First-principles data

cubic K<sub>2</sub>TcBr<sub>6</sub> (space group Fm-3m) was studied in r2SCAN+rVV10, where its electron effective mass equals 1.60 m_0. A lead-on-bismuth substitution (Pb<sub>Bi</sub>) in rhombohedral Bi<sub>3</sub>InO<sub>6</sub> (space group R-3) (under the most favorable growth conditions for the defect) was studied in r2SCAN with HSE06 band edges, where its ΔE<sub>f</sub>(q = -1) with the Fermi energy at the VBM equals 1.75 eV. orthorhombic Rb<sub>2</sub>PuCl<sub>5</sub> (space group Pnma) was studied in r2SCAN+rVV10, where its shear modulus G equals 12.0 GPa, its tensile modulus equals 30.5 GPa, its negative ratio of transverse to axial strain equals 0.27, its mass density equals 4.25 g/cm^3, its bulk modulus B equals 21.5 GPa and its universal anisotropic index equals 0.63. rhombohedral Rb<sub>6</sub>NbI<sub>12</sub> (space group R-3) was studied in HSE06, where its theoretical single-spin-channel band gap equals 1.38 eV. Within r2SCAN shifted to the HSE06 gap, orthorhombic La<sub>5</sub>CuTi<sub>2</sub>O<sub>7</sub>S<sub>5</sub> (space group Pnma) is found to have a refractive index at 589 nm for light polarized along a of 2.49, a n (E ∥ b, λ = 589 nm) of 2.57 and a c-axis refractive index at 589 nm of 2.66. Hydrogen in an interstitial position (H<sub>i</sub>) in orthorhombic GeSi<sub>2</sub>C<sub>3</sub> (space group Cmc2<sub>1</sub>) was studied in the study of a defect in HSE06 (with r2SCAN+rVV10's lattice and size correction), where its HSE06 donor ionization energy equals 1.52 eV, its HSE06 acceptor ionisation energy of the defect, measured from the top of the valence band equals 1.72 eV, its min(E<sub>T</sub> − E<sub>V</sub>, E<sub>C</sub> − E<sub>T</sub>) for the deepest defect level in HSE06 equals 1.52 eV and its HSE06 ΔE<sub>form</sub>(H_i, q = +1) at the top of the valence band with the chemical potential taken from H<sub>2</sub> gas equals 1.47 eV. monoclinic CsIn<sub>5</sub>Br<sub>6</sub> (space group C2/m) was studied in r2SCAN with spin–orbit coupling, where its energy separation of the spin-split valence bands equals 0.00 meV, its spin-splitting coefficient α<sub>VB</sub> equals 0.00 eV Å, its spin splitting of the conduction band equals 0.00 meV and its conduction-band spin-splitting coefficient α equals 0.00 eV Å. Within BEEF-vdW, cubic Mn<sub>2</sub>CoMg (space group F-43m) (remark: doubtful) is found to have a theoretical bandgap of 0.0 eV.